Calculated properties

monoclinic Ti2O2F (C2/c) by r2SCAN+U -> theoretical density 4.19 g/cm3, formation energy with respect to competing phases 94 meV atom⁻¹
hcp zinc, at 12 GPa by r2SCAN (remark: without LO-TO splitting) -> highest phonon wavenumber at q = 0 (without LO–TO splitting) 192 cm^-1; vs experiment: Zn (hcp, P63/mmc) at ambient pressure: highest zone-centre phonon 152 cm⁻¹ (80 K, Γ3+ mode)